First-principles data

| formula | space group | system | functional | remark | result |
|---|---|---|---|---|---|
| CsRbLa2O4 | P-6m2, hexagonal | - | DD-RSH-CAM | - | calculated direct band gap 5.722 eV |
| KTaS5 | P21/c, monoclinic | missing Ta atom, lattice site 4e (0.04, 0.07, 0.74), growth environment where the defect forms most readily | r2SCAN with HSE06 band edges | further charges may be stable | energy of defect formation with the Fermi level at the gap centre 1.63 eV |
| LiCrP2O7 | C2, monoclinic | - | r2SCAN+U | - | bulk elastic modulus 139 GPa |
| YbPtSi | Pnma, orthorhombic | - | r²SCAN | - | calculated Eg 0.0 eV |